DFT results

r²SCAN+rVV10 with HSE06 band edges gives P63/mmc MoSe2(0001) on F-43m AlSb(111)B a valence offset (film less substrate) of 0.08 eV and a conduction offset (film less substrate) of -0.07 eV. r2SCAN meta-GGA gives popovite (Cu<sub>5</sub>O<sub>2</sub>(AsO<sub>4</sub>)<sub>2</sub>) a highest phonon frequency of 869 cm-1, a highest longitudinal phonon frequency at gamma of 869 cm-1, a mean phonon frequency of 362 cm-1, a Debye temperature of the mean phonon frequency of 695 K, a widest phonon gap of 69 cm-1 and a zero point energy of 67.4 meV/atom. HSE06 hybrid DFT gives O as an interstitial at the interface of C54-TiSi2(111) on Si(001) (1.12×10¹⁴ per cm²) (remark: an idealized interface; the same calculation in r2SCAN failed its lab check) an electron barrier of 0.45 eV and a hole barrier of 0.70 eV. HSE06 with spin–orbit coupling gives Cd2Si2AsP3 (C2) a undoped carriers of each sign (900 K) of 3.2e+14 per cm³.